DFT results

With r2SCAN meta-GGA, we obtain for the Hg3MgTe4 (100) surface (P-43m, No. 215) (remark: on (100), nearest to Hg and Te) a barrier to splitting gaseous H2 in r2SCAN of 1.584 eV, an energy of H2's fragments side by side in r2SCAN of 0.96 eV and a transition-state energy for splitting H2 in r2SCAN of 1.58 eV. With r2SCAN meta-GGA, we obtain for the Ag2GeHgTe4 (101) surface (I-4, No. 82) (remark: on the Te side of (101), next to Hg and Te) a barrier to splitting gaseous H2 in r2SCAN of 1.057 eV, an energy of H2's fragments side by side in r2SCAN of 0.74 eV and a transition-state energy for splitting H2 in r2SCAN of 1.06 eV. With r2SCAN meta-GGA, we obtain for the corundum-type indium sulfide (01-12) surface (remark: on (01−12), next to In and S) a barrier to splitting gaseous H2 in r2SCAN of 0.74 eV, a barrier to splitting adsorbed H2 in r2SCAN of 0.80 eV and a transition-state energy for splitting H2 in r2SCAN of 0.74 eV.